First-principles data

When La2Pt4Ge3Bi (P-4m2, no. 115) is calculated with r2SCAN, the orbital-resolved DOS at EF for Bi 6p (eV⁻¹ per Bi atom) is 0.28. When a (110)-oriented lanthanum stannate surface (Fd-3m, no. 227) is calculated with r2SCAN, the surface ionization potential (IP) is 5.73 eV. When Au2Ge3 (P6_3/mmc, no. 194) is calculated with r2SCAN, the theoretical density is 10.1 g/cm3. When Ge20Sb15Se60S5 glass (at.%) is calculated with r2SCAN with HSE06's shift (remark: a learned potential made the glass; this method failed a lab check: Tauc gap, between like materials), the calculated optical gap E_opt from Tauc extrapolation is 1.61 eV. When Tl3Cu2SnBr9 (P-3m1) is calculated with r2SCAN+rVV10, the ρλ along the worst axis is 83.7 ×10⁻¹⁶ Ω m² and the current spin polarisation P is -22 %. When Li4Gd3Si4 (Immm) is calculated with r2SCAN, the ρλ along the worst axis is 89.8 ×10⁻¹⁶ Ω m². We ran r2SCAN+rVV10 on Pa2NiBi4 (P-4m2, no. 115) and found that its Vzz at the Ni nucleus is 1.46 ×10²¹ V/m², its EFG asymmetry parameter η at the Ni site is 0.00, its magnitude of CQ(Ni) is 5.72 MHz and its highest ν_NQR(Ni) is 2.86 MHz. When a (101)-oriented CaCo2Sb2 surface (I4/mmm, no. 139) (11.8 Å thin film) is calculated with HSE06, the work function is 5.14 eV. We ran r2SCAN on Mo2Rh9Ir (P-1) and found that its orbital-resolved DOS at EF for Mo 4d (eV⁻¹ per Mo atom) is 0.75, its orbital-resolved DOS at EF for Rh 4d (eV⁻¹ per Rh atom) is 0.92 and its orbital-resolved DOS at EF for Ir 5d (eV⁻¹ per Ir atom) is 0.88. When zinc silicate-III (Pnma, no. 62) is calculated with r2SCAN, the shortest Si–O bond length is 1.63 Å and the shortest Zn–O bond length is 1.96 Å. When amorphous Al61Si39 oxynitride with 14% N is calculated with a learned potential, the mass per unit volume is 2.758 g/cm3, the number of atoms per unit volume is 82.036 atoms/nm³ and the mean cation coordination number is 4.223. When La2CeYTi2O10 (Pm, no. 6) is calculated with r2SCAN, the volume per atom is 14.8 Å^3/atom. We ran r2SCAN+rVV10 with dielectric-dependent hybrid r2SCAN band edges on I-42d MgGeP2(001) on I-42d CdSnP2(100) (remark: not checked against measurements) and found that its ΔEv (MgGeP2 relative to CdSnP2) is -0.38 eV and its ΔEc (MgGeP2 relative to CdSnP2) is 0.60 eV. When Na2Sc2ZrS6 (C2/m, no. 12) is calculated with r2SCAN, the calculated minimum direct band gap is 2.33 eV. When Mn5H2F8 (C2/m) is calculated with r2SCAN+U, the modulus of rigidity is 19 GPa and the Young's modulus E is 51 GPa. We ran r2SCAN on Co5Ni4Pt (P1, no. 1) and found that its Js is 1.31 T and its spin polarization P at the Fermi energy is -70 %. When BaGa2Ge2O8 (P2_1/c, no. 14) is calculated with r2SCAN, the energy spacing of the two uppermost valence bands is 0.00 eV. When Ba3Cu6Ga5 (Immm) is calculated with r2SCAN, the volume per atom is 20.6 Å^3/atom. When Li2PaNpO6 (R-3) is calculated with r2SCAN, the electron density-of-states effective mass is 14 m0, the effective DOS Nc (T = 300 K) is 1.3e+21 cm^-3, the energy of the next same-spin conduction band above the lowest conduction band is 0.00 eV, the separation between the spin-up and spin-down conduction band minima is 0.48 eV, the valence-band hole effective mass is 5.0 m0 and the hole density-of-states effective mass is 2.5 m0. When K3SiH7 (C2/m, no. 12) is calculated with r2SCAN shifted to the HSE06 gap, the direct-transition absorption onset at α = 1 × 10⁴ cm⁻¹ is 4.57 eV, the calculated blueshift of the absorption onset from the bandgap is 1.07 eV, the direct-transition absorption onset at α = 10 × 10⁴ cm⁻¹ is 4.83 eV, the α_direct at λ = 589 nm is 0.00 per μm and the photovoltaic efficiency limit of a 0.5 μm film from direct optical transitions is 0.0 %. We ran HSE06 on TaMoN (P4/nmm, no. 129) (remark: without LO-TO splitting) and found that its highest optical phonon frequency at Γ is 618 cm^-1. We ran r2SCAN+D3(BJ) on V3GaO8 (Cm) and found that its volume per atom is 11.1 Å^3/atom. When C22H24Eu2O16 (P-1, no. 2) is calculated with r2SCAN+rVV10 shifted to the HSE06 gap, the calculated blueshift of the absorption onset from the bandgap is 0.05 eV, the direct-transition absorption onset at α = 10 × 10⁴ cm⁻¹ is 5.89 eV, the α_direct at λ = 589 nm is 0.00 per μm and the photovoltaic efficiency limit of a 0.5 μm film from direct optical transitions is 10.7 %. When Sn6O (P-31m, no. 162) is calculated with HSE06, the density of electronic states g(E) within roughly 0.2 eV on either side of the Fermi level is 0.441 states/eV per atom, the elastic constant C11 is 54.17 GPa, the elastic constant C12 is 55.67 GPa, the elastic constant C13 is 51.65 GPa, the elastic constant C33 is 69.57 GPa and the elastic constant C44 is 3.45 GPa. We ran r2SCAN on TiCo4Zn (F-43m, no. 216) and found that its bare Drude plasma energy is 3.98 eV, its lowest plasmon frequency is 13.64 eV, its localised surface plasmon Q factor (−ε1/ε2) for 633 nm light is 0.20, its solar absorptance of an opaque sample is 36 %, its visible light transmission (VLT) through a 10 nm film is 20 % and its interband ε2 averaged over 800–2500 nm is 56. When Be2HgZnSe4 (Cm, no. 8) is calculated with HSE06, the calculated minimum direct band gap is 2.058 eV. When In2BiSbO8 (Immm) is calculated with HSE06, the formation energy from the elements is -1.35 eV per atom. We ran r2SCAN on Tl3AgCr4O14 (C2/c, no. 15) and found that its effective mass of electrons at an angle of 2° to the crystallographic a axis is 4.6 m0, its conduction-band effective mass along b is 17 m0 and its conduction-band effective mass at 2° from the normal to the (001) plane is 32 m0. When Pd5AgBi (P4/mmm, no. 123) is calculated with r2SCAN, the real relative permittivity (n² − k²) at 633 nm is -8.4 and the absorptive part ε2 of the complex permittivity for 633 nm light is 19. We ran r2SCAN on Y4AgAu2 (R-3m) and found that its Y 4d orbital occupancy per atom is 2.1, its occupied Y 4d band centre relative to EF is -2.04 eV, its Ag 4d orbital occupancy per atom is 9.7, its occupied Ag 4d band centre relative to EF is -5.33 eV, its Au 5d orbital occupancy per atom is 9.5 and its occupied Au 5d band centre relative to EF is -5.22 eV. When BaPd6In12 (R-3m) is calculated with r2SCAN, the L* value is 87, the a* value is -2, the b* value is 3 and the CIELAB chroma is 3. We ran r2SCAN on RbThReN4 (P2_1/m, no. 11) and found that its energy spacing of the two uppermost valence bands is 0.00 eV.